{"formula": "NiBi", "sg": "Cmcm, No. 63", "case": "(100) surface, 3.7-Å-thick slab", "xc": "PBEsol+DMFT", "electronic specific heat coefficient C_el/T [mJ/(mol K²)]": 6.986}
{"formula": "TiCr₂AlC₂", "sg": "P6₃/mmc, No. 194", "case": "ε_[0001] = -2%, uniaxial", "xc": "PBEsol+DMFT", "electronic specific heat coefficient C_el/T [mJ/(mol K²)]": 17.130}
{"formula": "Rh2PtNiAl4", "sg": "R-3m", "xc": "PBEsol+DMFT", "electronic specific heat coefficient C_el/T [mJ/(mol K²)]": 11.344}
{"formula": "CoAl₂", "sg": "Cmcm, No. 63", "xc": "PBEsol+DMFT", "electronic specific heat coefficient C_el/T [mJ/(mol K²)]": 4.356}
{"formula": "Mn₄GaC₂As", "sg": "P6̄m2, No. 187", "case": "external pressure of 4.5 GPa", "xc": "PBEsol+DMFT", "electronic specific heat coefficient C_el/T [mJ/(mol K²)]": 144.08}
{"formula": "Pd₃Pb", "sg": "R3̄m, No. 166", "xc": "PBEsol+DMFT", "electronic specific heat coefficient C_el/T [mJ/(mol K²)]": 1.064}
{"formula": "MoPO₅", "sg": "C2/c, No. 15", "case": "external pressure of 8 GPa", "xc": "PBEsol+DMFT", "electronic specific heat coefficient C_el/T [mJ/(mol K²)]": 25.746}
{"formula": "AgCuAuI2Br2", "sg": "P-4", "case": "2 + 2 superlattice", "xc": "PBEsol+DMFT", "electronic specific heat coefficient C_el/T [mJ/(mol K²)]": 18.760}
{"formula": "SrNiRuGe₂", "sg": "I4̄m2, No. 119", "xc": "PBEsol+DMFT", "electronic specific heat coefficient C_el/T [mJ/(mol K²)]": 4.325}
{"formula": "CoSe2", "sg": "P-3m1", "case": "sheet, 1 layer", "xc": "PBEsol+DMFT", "electronic specific heat coefficient C_el/T [mJ/(mol K²)]": 6.123}
{"formula": "FeCoSn₄", "sg": "I422, No. 97", "case": "(100) surface, 9.5-Å-thick slab", "xc": "PBEsol+DMFT", "electronic specific heat coefficient C_el/T [mJ/(mol K²)]": 39.636}
{"formula": "Cu3PtNi2", "sg": "P3m1", "xc": "PBEsol+DMFT", "electronic specific heat coefficient C_el/T [mJ/(mol K²)]": 36.252}
{"formula": "Ag₂CoAl₃", "sg": "P3m1, No. 156", "xc": "PBEsol+DMFT", "electronic specific heat coefficient C_el/T [mJ/(mol K²)]": 14.412}
{"formula": "Hf₂NiAl₃", "sg": "R3̄m, No. 166", "xc": "PBEsol+DMFT", "electronic specific heat coefficient C_el/T [mJ/(mol K²)]": 10.944}
{"formula": "HfRu₂Cu", "sg": "P4/mmm, No. 123", "xc": "PBEsol+DMFT", "electronic specific heat coefficient C_el/T [mJ/(mol K²)]": 14.780}
{"formula": "Mg₂Hg₂Zn₃CuS₈", "sg": "Pm, No. 6", "case": "with the lattice vectors of Mg₂Hg₂Zn₃CdS₈", "xc": "PBEsol+DMFT", "electronic specific heat coefficient C_el/T [mJ/(mol K²)]": 16.72}